DFT results

LDA run on carbon (space group No. 166), 2D sheet, 2 layers finished: cleavage energy = 0.18 J/m²
r²SCAN run on Cs2Y2W3O13 (space group No. 15) (remark: without LO-TO splitting) finished: highest zone-center phonon = 973 cm⁻¹
GW (G0W0 from PBE) run on zinc-blende ZnSe (space group F-43m) finished: theoretical smallest direct gap = 2.404 eV; vs measured: band gap 2.7 eV (p-type)
PBEsol+DMFT at 600 K, paramagnetic run on Ba2Fe4Cr2O11 (space group R3), double counting: following, kelvin: 600 finished: paramagnet's gap by DMFT = 2.6 eV, paramagnet's largest lasting local moment along one axis by DMFT = 4.7 μB, largest instantaneous local moment along one axis by DMFT = 4.71 μB